crystal & space group & method & remark & result \\
\hline
Hf$_3$CN$_2$ & P$\bar{3}$m1, trigonal & PET-OMAD-S (machine-learned potential) & - & cell volume V (6 atoms) 70.03 Å³ \\
LiNi2Al & I4/mmm & r2SCAN & - & cell volume V 88.88 Å³; number of atoms in the cell 8; volume per atom 11.11 Å³ \\
KFeO$_2$ & P6$_3$22, hexagonal & r2SCAN+U & - & cell volume V 259.0 Å³; number of formula units Z 4 \\
SiTe2 & I-42d & PBEsol & doubtful: it relaxed to a cell whose proportions differ from the given one's by over 8% & cell volume V 384.5 Å³; number of formula units Z 4; volume per atom 32.04 Å³ \\
MoReOs$_6$ & P$\bar{6}$m2, hexagonal & r2SCAN & - & cell volume V 114.0 Å³; number of atoms in the cell 8 \\
stannite Cu$_2$ZnGeSe$_4$ & - & BEEF-vdW & - & cell volume V 371.3 Å³; number of formula units Z 2; volume per atom 23.21 Å³ \\
Ga$_3$Al$_2$P$_4$As & R3m, rhombohedral & GFN1-xTB (tight binding) & - & cell volume V (hexagonal axes) 666.4 Å³; number of formula units Z 3 \\
AgCu2Sn4 & C2/m & PET-OMAD-S (machine-learned potential) & - & cell volume V (14 atoms) 286.5 Å³; volume per atom 20.47 Å³ \\
In$_3$GaP$_4$ & P$\bar{4}$3m, cubic & PBE & - & cell volume V 199.7 Å³; number of formula units Z 1; volume per atom 24.96 Å³ \\
ZnSc2S4 & Fd-3m & r2SCAN & - & cell volume V (Z = 8) 1155 Å³ \\
HoInSnCl$_6$ & P312, trigonal & r2SCAN+rVV10 & - & cell volume V (Z = 1) 283.6 Å³ \\
NaLiBe$_2$As$_2$ & P4/nmm, tetragonal & r2SCAN+rVV10 & - & cell volume V 188.2 Å³; number of atoms in the cell 12 \\
K2AuYCl6 & Fm-3m & PET-OMat-S (machine-learned potential) & - & cell volume V (Z = 4) 1230 Å³ \\
AlSnTaO$_6$ & Pnc2, orthorhombic & r2SCAN+rVV10 & - & cell volume V (36 atoms) 382.3 Å³ \\
RbBa$_2$SbO & P4/mmm, tetragonal & PBEsol & - & cell volume V (5 atoms) 155.1 Å³; volume per atom 31.03 Å³ \\
NiAs-type PtSn & - & r2SCAN & - & cell volume V 81.32 Å³; number of formula units Z 2 \\